Computed values

When Ba3MgTa2O9 (P-3m1) (on the r2SCAN structure) is calculated with G₀W₀@HSE06, the calculated band gap is 5.77 eV.